* La5Ge2Sb2 [Cmce]: r2SCAN+rVV10 total spin moment (SOC included) 0.70 μB per formula unit